{"formula": "Be₃Ni₂V", "sg": "P6/mmm", "xc": "r²SCAN", "incompressibility [GPa]": 184}
{"formula": "AgAuSn", "sg": "R3m", "xc": "PET-MAD-S 1.6 (machine-learned potential)", "incompressibility [GPa]": 74}
{"formula": "PbGa₄Hf₅", "sg": "Pmmn", "xc": "r²SCAN", "incompressibility [GPa]": 119}
{"formula": "HfSiC₂", "sg": "P-4m2", "xc": "PET-MAD-S 1.6 (machine-learned potential)", "incompressibility [GPa]": 170}
{"formula": "InAu₆Dy", "sg": "Pmmn", "xc": "GGA-PBE", "incompressibility [GPa]": 104}
{"formula": "Al₂NiRh", "sg": "P4/mmm", "xc": "r²SCAN", "incompressibility [GPa]": 194}
{"formula": "CsCl-type InPd", "xc": "PET-OMAD-S (machine-learned potential)", "incompressibility [GPa]": 126}
{"formula": "NbRu2Al", "sg": "P4/mmm", "xc": "GGA-PBEsol", "incompressibility [GPa]": 239}
{"formula": "ordered Cs₀.₇₅K₀.₂₅Cl", "sg": "Pm-3m", "xc": "PET-OMAD-S (machine-learned potential)", "incompressibility [GPa]": 14}
{"formula": "Ru₄Na₃P₄", "sg": "I4/mmm", "xc": "r²SCAN", "incompressibility [GPa]": 94}
{"formula": "CsCl-type AlCo", "case": "under 12 GPa", "xc": "GGA-PBEsol", "incompressibility [GPa]": 245, "lab value": "AlCo (CsCl type, Pm-3m) at ambient pressure: bulk modulus 162 GPa"}
{"formula": "PtK₂Br₄", "sg": "P4/mmm", "xc": "GGA-PBEsol", "incompressibility [GPa]": 12}
{"formula": "LiSbTe₂", "sg": "R-3m", "xc": "PET-OMAD-S (machine-learned potential)", "incompressibility [GPa]": 30}
{"formula": "Ni₄PdIrZr₂Si₈", "sg": "Pm", "xc": "PET-OMat-S (machine-learned potential)", "incompressibility [GPa]": 145}
{"formula": "Sn₁₉Ga₄Rb₄", "sg": "P-43n", "xc": "r²SCAN+rVV10", "incompressibility [GPa]": 42}
{"formula": "ordered InP₀.₅As₀.₅", "sg": "I-42d", "xc": "LDA", "incompressibility [GPa]": 66}